Calculated properties

compound	symmetry	case	functional	3D migration barrier [eV]
Ba12RhPd5	C2/m	Ba migration by the interstitial mechanism, path: the easiest that leads in all three directions	r2SCAN+rVV10 on a learned potential's paths	0.84
V3Ni	Pm-3n	V migration by the vacancy mechanism, path: the easiest that leads in all three directions	r2SCAN on a learned potential's paths	1.78